{"formula": "CuRaP2O7", "sg": "P-1", "xc": "DFT-HSE06", "calculated lowest direct bandgap [eV]": 4.37, "calculated E_gap with SO coupling [eV]": 4.32}
{"formula": "CdCl2-type NiCl2", "xc": "DFT-HSE06", "calculated lowest direct bandgap [eV]": 4.35, "experimental value": "band gap 4.7 eV"}
{"formula": "CdGdCsO3", "sg": "Cmcm", "xc": "DFT-HSE06", "calculated lowest direct bandgap [eV]": 3.72}
{"formula": "gray As", "sg": "R-3m", "xc": "BLYP", "remark": "it relaxed far from the starting structure", "calculated lowest direct bandgap [eV]": 1.67, "experimental value": "As (orthorhombic, Cmce): band gap 0.3 eV (approximate, electrical gap, conductivity vs temperature)"}
{"formula": "WO2F", "sg": "I4/mcm", "xc": "PBE0", "calculated lowest direct bandgap [eV]": 2.03, "crystallographic density Dx [g cm⁻³]": 6.68, "decomposition energy (negative if stable) [meV per atom]": 102}
{"formula": "C7H5CuN4S", "sg": "P21/c", "xc": "DFT-HSE06", "calculated lowest direct bandgap [eV]": 2.56, "calculated E_gap with SO coupling [eV]": 2.50}
{"formula": "Ga2CoSe3", "sg": "P21/m", "xc": "r²SCAN+rVV10", "calculated lowest direct bandgap [eV]": 0.88}
{"formula": "SnCaTe2", "sg": "I41/amd", "xc": "DFT-HSE06", "calculated lowest direct bandgap [eV]": 1.14, "calculated E_gap with SO coupling [eV]": 0.94}
{"formula": "C4H6N6O3", "sg": "C2/c", "xc": "DFT-HSE06", "calculated lowest direct bandgap [eV]": 3.46, "calculated E_gap with SO coupling [eV]": 3.45}
{"formula": "TbMnO4", "sg": "I41/amd", "xc": "DFT-HSE06", "remark": "4f levels left out", "calculated lowest direct bandgap [eV]": 3.27}
{"formula": "C10H8Br2Fe", "sg": "P21", "xc": "DFT-HSE06", "calculated lowest direct bandgap [eV]": 4.88, "calculated E_gap with SO coupling [eV]": 4.77}
{"formula": "CdPb2O2ICl", "sg": "Cm", "xc": "DFT-HSE06", "calculated lowest direct bandgap [eV]": 3.18, "calculated E_gap with SO coupling [eV]": 2.64, "calculated minimum direct band gap with spin-orbit coupling [eV]": 2.82}
{"formula": "TcBi6O12", "sg": "P-1", "xc": "DFT-HSE06", "calculated lowest direct bandgap [eV]": 1.63}
{"formula": "CaTlKCl4", "sg": "I4mm", "xc": "r²SCAN+rVV10", "calculated lowest direct bandgap [eV]": 4.77, "calculated E_gap with SO coupling [eV]": 4.36}
{"formula": "KHICl", "sg": "Pm", "xc": "DFT-HSE06", "calculated lowest direct bandgap [eV]": 4.99, "calculated E_gap with SO coupling [eV]": 4.73, "calculated minimum direct band gap with spin-orbit coupling [eV]": 4.73}
{"formula": "InFe2Br6Cl2", "sg": "P1", "xc": "DFT-HSE06", "calculated lowest direct bandgap [eV]": 1.53}
{"formula": "MoSn2O4", "sg": "P42/m", "xc": "HSE06+D3", "calculated lowest direct bandgap [eV]": 1.33, "crystallographic density Dx [g cm⁻³]": 6.36}
{"formula": "MgAgPO4", "sg": "Cmcm", "xc": "DFT-HSE06", "calculated lowest direct bandgap [eV]": 4.62}
{"formula": "Ge11Si6", "sg": "R-3m", "xc": "DFT-HSE06", "calculated lowest direct bandgap [eV]": 1.65, "calculated E_gap with SO coupling [eV]": 1.65, "crystallographic density Dx [g cm⁻³]": 3.77, "decomposition energy (negative if stable) [meV per atom]": 52}
{"formula": "Mo2VCa2Rb3O12", "sg": "C2/c", "xc": "DFT-r2SCAN", "calculated lowest direct bandgap [eV]": 3.62}
{"formula": "Al2Fe", "sg": "Fddd", "xc": "DFT-r2SCAN", "calculated lowest direct bandgap [eV]": 0.79}
{"formula": "YLiAs2O7", "sg": "C2", "xc": "DFT-HSE06", "calculated lowest direct bandgap [eV]": 5.92, "calculated E_gap with SO coupling [eV]": 5.82}
{"formula": "Li2GeOS2", "sg": "Cmc21", "xc": "DFT-HSE06", "calculated lowest direct bandgap [eV]": 4.41}
{"formula": "WNa6O6", "sg": "R-3", "xc": "DFT-HSE06", "calculated lowest direct bandgap [eV]": 4.51, "calculated E_gap with SO coupling [eV]": 4.47, "calculated minimum direct band gap with spin-orbit coupling [eV]": 4.48}